First-principles data

With r2SCAN, we obtain for rhombohedral Ca2Pd3Sn (space group R-3m, #166) a states at Fermi level with spin-orbit coupling of 0.26 per eV per atom.
With r2SCAN, we obtain for hexagonal RhAuZn (space group P6_3/mmc, #194) a states at Fermi level with spin-orbit coupling of 0.17 per eV per atom.
Calculations on PdSnAs2 (space group C2/m) with r2SCAN yield a states at Fermi level with spin-orbit coupling of 0.29 per eV per atom.
With r2SCAN, we obtain for trigonal BaYPt2Ga2 (space group P-3m1, #164) a states at Fermi level with spin-orbit coupling of 0.45 per eV per atom.
With r2SCAN, we obtain for C15 LaOs2 (space group Fd-3m) a states at Fermi level with spin-orbit coupling of 1.02 per eV per atom and a cohesive energy with spin-orbit coupling of 6.54 eV/atom.
Calculations on monoclinic La4Sn2Si (space group C2/m, #12) with r2SCAN yield a states at Fermi level with spin-orbit coupling of 0.49 per eV per atom.
With r2SCAN, we obtain for monoclinic LaCu2Sn2 (space group P2_1/m, #11) a states at Fermi level with spin-orbit coupling of 0.36 per eV per atom.
Calculations on tetragonal CoPt9Zn2 (space group P4/mmm, #123) with r2SCAN yield a states at Fermi level with spin-orbit coupling of 0.76 per eV per atom and a cohesive energy with spin-orbit coupling of 4.76 eV/atom.